Calculated properties

[SOGGA] Rb2PtSe2 (Immm), +1.2% biaxial strain in the (100) plane (remark: without LO-TO splitting): top optical phonon = 224 cm⁻¹
[r2SCAN] La3In5O12 (Ia-3d) (remark: without LO-TO splitting): top optical phonon = 654 cm⁻¹
[PET-OMAD-S (machine-learned potential)] TaW2Nb (F-43m) (remark: without LO-TO splitting): top optical phonon = 228 cm⁻¹
[MACE-MPA-0 (machine-learned potential)] RhPd2Sn (P4/mmm) (remark: without LO-TO splitting): top optical phonon = 192 cm⁻¹
[PET-OMat-S (machine-learned potential)] Pb2CaNP (P4/mmm) (remark: without LO-TO splitting): top optical phonon = 393 cm⁻¹
[r2SCAN] NH4MnAs3S6 (R3) (remark: without LO-TO splitting): top optical phonon = 3393 cm⁻¹
[HSE06] KCuO (I4/mmm), (001) biaxial strain, ε = +3% (remark: without LO-TO splitting): top optical phonon = 577 cm⁻¹
[r2SCAN+rVV10] Tl3PS4 (Pnma) (remark: without LO-TO splitting): top optical phonon = 545 cm⁻¹